[RPBE] hexagonal La3Pd2Cu3(11-21) surface (space group P-62m), slab: large (remark: relaxed again to a volume 8% larger than its try's): adsorption energy of O by RPBE = -1.983 eV, adsorption energy of OOH by RPBE = 1.90 eV, adsorption energy of O less that of OOH by RPBE = -3.88 eV